At the r²SCAN+rVV10 level, InGaS3 (space group P6_1) shows a bulk modulus of 36 GPa.
According to HSE12s+SOC, SnPbGe2Te6 (space group P312) (under biaxial strain of +1% in the (0001) plane) has a calculated band gap of 0.00 eV.
According to DFT (r2SCAN), Cu2NiSbS4 (space group I-42m) has a quadrupole coupling size (Ni) of 28.1 MHz, a highest NQR line (Ni) of 14.1 MHz, a field gradient Vzz (Sb) of -1.98 ×10²¹ V/m², a field gradient's asymmetry (Sb) of 0.12, a quadrupole coupling size (Sb) of 26.0 MHz and a highest NQR line (Sb) of 7.78 MHz.
At the MACE-MPA-0 (machine-learned potential) level, Ga_{Co} (9-fold site) in HfCoAl (space group P31m) (substituted fraction x = 1/9) shows a substitution energy of 0.08 eV.